Ni8AuPdSn2 (P3m1) was studied in MACE-MPA-0 (machine-learned potential), where its lowest optical-branch frequency at the BZ center (negative for an imaginary mode) equals 32.56 cm-1.
Ca3IrO6 (R-3, No. 148) was studied in DFT (r2SCAN), where its calculated minimum direct energy gap equals 1.05 eV and its calculated band gap with SOC equals 0.85 eV.
The (10-11) surface of Al3Nb2Rh (P63/mmc, No. 194) (outermost layer 2 Al, subsurface Nb) was studied in DFT (r2SCAN), where its work function Φ equals 4.27 eV.
A self-trapped hole polaron in As2BaO6 (C2/c, No. 15) was studied in DFT (r2SCAN), where its polaron stabilization energy equals 0.88 eV, its Et − Ev equals 2.42 eV and its strain energy of the distorted lattice equals 1.54 eV.
Within DFT (r2SCAN), GaNi2Y (P63/mmc, No. 194) is found to have a mean density of states in a window of roughly ±0.2 eV centred on EF of 0.549 states/eV per atom.
Within Boltzmann transport with scattering in proportion to the density of states (r²SCAN's bands fitted to HSE06's, with spin-orbit coupling), YBi (yttrium bismuthide) (P-6m2, No. 187) is found to have a thermopower of the undoped material at 600 K with DOS-proportional scattering of 40 uV/K, a Seebeck coefficient at 600 K and an electron concentration of 10²⁰ cm⁻³ with a scattering rate proportional to the density of states of 28 uV/K and a thermopower at p = 10²⁰ cm⁻³ and T = 600 K with a scattering rate proportional to the density of states of 39 uV/K.
Cs4P6S18Th2 (P-1, No. 2) was studied in r²SCAN+rVV10, where its elastic stiffness constant C24 equals -0.9 GPa, its elastic stiffness constant C25 equals -0.5 GPa, its elastic stiffness constant C26 equals -5.1 GPa, its elastic stiffness constant C34 equals 3.1 GPa, its elastic stiffness constant C35 equals -4.0 GPa and its elastic stiffness constant C36 equals -0.7 GPa.
Cu2F6Mg (Pnnm, No. 58) was studied in DFT (r2SCAN), where its shear elastic modulus equals 30.5 GPa, its Young's modulus E equals 77.9 GPa, its Poisson's ratio (μ) equals 0.28, its volumetric mass density equals 4.13 g/cc, its bulk modulus B equals 51.5 GPa and its A^U equals 0.94.